DFT results

## Fe3In2Si3 [P-1]
PBEsol results
conventional cell volume: 219.4 Å³
number of atoms in the cell: 16
volume per atom: 13.71 Å³

## orthorhombic Sn<sub>6</sub>Ru<sub>3</sub>Ba [#63]
r²SCAN results
volume of the conventional unit cell (40 atoms): 957.2 Å³
volume per atom: 23.93 Å³

## tetragonal Ga<sub>2</sub>AuTi [#123]
r²SCAN results
unit cell volume: 63.52 Å³
number of atoms in the cell: 4
volume per atom: 15.88 Å³

## rhombohedral RbBr<sub>2</sub>Cl [#160]
r2SCAN+rVV10 results
volume of the conventional unit cell (hexagonal axes): 376.2 Å³
number of formula units Z: 3
volume per atom: 31.35 Å³

## monoclinic HgSH [#14]
r2SCAN+D4 results
unit cell volume (Z = 4): 246.0 Å³
volume per atom: 20.50 Å³

## cubic NbRu<sub>3</sub>N<sub>4</sub> [#221]
GAM results
remark: doubtful
volume of the conventional unit cell (Z = 1): 83.03 Å³
volume per atom: 10.38 Å³

## YInGaAlN4 [Pm]
HISS results
conventional cell volume: 106.0 Å³
number of formula units Z: 1

## hexagonal PdCo<sub>3</sub> [#187]
PBEsol results
volume of the conventional unit cell: 46.34 Å³
number of atoms in the cell: 4